DFT results

| compound | space group | functional | result |
|---|---|---|---|
| InSe | No. 139 | MACE-MPA-0 (machine-learned potential) | unit cell volume (8 atoms) 265.3 Å³ |
| Fe8Ni | No. 148 | r²SCAN | unit cell volume (hexagonal axes, Z = 3) 312.9 Å³ |
| La2AgCd3 | No. 187 | SCAN+rVV10 | unit cell volume (6 atoms) 153.0 Å³ |
| SrNiCu2 | No. 160 | r²SCAN | unit cell volume (hexagonal axes, Z = 3) 228.6 Å³ |
| Ca2Sc8Pt9 | No. 166 | r²SCAN | unit cell volume (hexagonal axes) 1092 Å³; number of formula units Z 3 |
| zinc-blende InSb | F-43m | LDA | unit cell volume 268.4 Å³; number of atoms in the cell 8 |
| Sr2Zn2Al | Immm | HSE12s | unit cell volume (10 atoms) 275.1 Å³ |
| Pb5Ge3O11 | No. 143 | PBE0 | unit cell volume (Z = 3) 1006 Å³ |
| Hf5Te2 | No. 139 | r2SCAN+rVV10 | unit cell volume 337.4 Å³; number of atoms in the cell 14 |
| Si3SnGe2 | No. 8 | GGA-PBEsol | unit cell volume (24 atoms) 555.5 Å³ |
| LaFe4Co5Si4 | No. 140 | r²SCAN | unit cell volume 706.7 Å³; number of formula units Z 4 |
| Co3PdNi2 | No. 10 | r²SCAN | unit cell volume 69.17 Å³; number of atoms in the cell 6; volume per atom 11.53 Å³ |
| Ta5Mo2 | No. 166 | r²SCAN | unit cell volume (hexagonal axes, 21 atoms) 362.2 Å³ |
| RbCaVI4Cl2 | No. 5 | r²SCAN | unit cell volume 717.0 Å³; number of formula units Z 2; volume per atom 39.83 Å³ |
| PtPdAgGa | No. 99 | r2SCAN+SOC | unit cell volume (Z = 1) 61.08 Å³ |
| Lu2ScTiO6 | I4/m | MACE-MPA-0 (machine-learned potential) | unit cell volume (20 atoms) 234.6 Å³; volume per atom 11.73 Å³ |
| AuCl3 | No. 14 | rev-vdW-DF2 | unit cell volume 421.6 Å³; number of atoms in the cell 16 |
| MnSiO3 | No. 15 | PBE+U | unit cell volume (Z = 8) 484.4 Å³; volume per atom 12.11 Å³ |
| Sc4V3SiO16 | No. 21 | r2SCAN+U | unit cell volume (48 atoms) 554.4 Å³ |
| CrWO4 | No. 109 | r2SCAN+U | unit cell volume 256.6 Å³; number of atoms in the cell 24; volume per atom 10.69 Å³ |
| Cs4CrSeS3 | No. 8 | HSE | unit cell volume (18 atoms) 694.7 Å³ |
| YLuAl2O6 | No. 121 | SevenNet-l3i5 (machine-learned potential) | unit cell volume (20 atoms) 203.0 Å³; volume per atom 10.15 Å³ |
| Hf4Mo | No. 12 | PET-OMAD-S (machine-learned potential) | unit cell volume 200.9 Å³; number of formula units Z 2 |
| TaNb3 | No. 225 | r²SCAN | unit cell volume 292.0 Å³; number of formula units Z 4 |